trigonal TiBr₂ in No. 164 was studied in B3LYP (remark: it relaxed far from the starting structure), where its spin moment of Ti equals 1.64 μB.